Calculated properties

When Co₃Se₈ (cobalt selenide) in R3̄, #148 is calculated with r2SCAN meta-GGA, the largest atomic moment is 0.51 μB, the magnetisation is 0.06 T, the size of the spin polarisation at Fermi level is 100 % and the lead of parallel spins over the best other order is 8 meV per magnetic atom.

When Ni₂GaOF₅ in I4₁md, #109 is calculated with r²SCAN+U, the largest atomic moment is 1.75 μB, the magnetisation is 0.00 T and the lead of parallel spins over the best other order is -13 meV per magnetic atom.

When VBe₄C₃ (vanadium beryllium carbide) in R3̄m, #166 is calculated with r2SCAN meta-GGA (remark: the magnetic order is undecided), the largest atomic moment is 0.63 μB, the magnetisation is 0.14 T, the size of the spin polarisation at Fermi level is 11 % and the lead of parallel spins over the best other order is 1 meV per magnetic atom.

We ran r2SCAN meta-GGA on LaY₂Si (lanthanum yttrium silicide) in P3̄m1, #164 (remark: the magnetic order is undecided) and found that its largest atomic moment is 0.18 μB, its magnetisation is 0.03 T, its size of the spin polarisation at Fermi level is 9 % and its lead of parallel spins over the best other order is 2.8 meV per magnetic atom.

When VSBr₃ in P2/c, #13 is calculated with r²SCAN+U+rVV10, the largest atomic moment is 1.20 μB, the magnetisation is 0.00 T and the lead of parallel spins over the best other order is -48 meV per magnetic atom.

We ran r²SCAN+U on LiNiF₃ (lithium nickel fluoride) in Imm2, #44 and found that its largest atomic moment is 1.74 μB, its magnetisation is 0.00 T and its lead of parallel spins over the best other order is -14 meV per magnetic atom.

We ran r2SCAN meta-GGA on Li₃Sc₂Nb₂C₃ (lithium scandium niobium carbide) in P3̄m1, #164 and found that its largest atomic moment is 0.11 μB, its magnetisation is 0.06 T and its size of the spin polarisation at Fermi level is 4 %.

When MnAuGa in P-62m is calculated with r2SCAN meta-GGA, the largest atomic moment is 4.19 μB, the magnetisation is 0.99 T, the size of the spin polarisation at Fermi level is 23 % and the lead of parallel spins over the best other order is 43 meV per magnetic atom.

When Fe2MoO4 in Imm2 is calculated with r2SCAN meta-GGA, the largest atomic moment is 3.50 μB, the magnetisation is 0.00 T and the lead of parallel spins over the best other order is -65 meV per magnetic atom. Measurements on Fe2MoO4 (inverse spinel, Fd-3m) find a saturation moment per atom of 0.0257 μB (0 K).

When K₂FeSiO₄ in Pc, #7 is calculated with r2SCAN meta-GGA, the largest atomic moment is 3.27 μB, the magnetisation is 0.00 T and the lead of parallel spins over the best other order is -1 meV per magnetic atom.

When Li₂Mn₃CrO₈ (lithium manganese chromium oxide) in C2/m, #12 is calculated with r²SCAN+U, the largest atomic moment is 3.35 μB, the magnetisation is 0.59 T and the lead of parallel spins over the best other order is -7 meV per magnetic atom.

When Ni₆SnSe₂ (nickel tin selenide) in I4̄m2, #119 is calculated with r²SCAN+rVV10 (remark: the magnetic order is undecided), the largest atomic moment is 0.10 μB, the magnetisation is 0.03 T, the size of the spin polarisation at Fermi level is 6 % and the lead of parallel spins over the best other order is 0.0 meV per magnetic atom.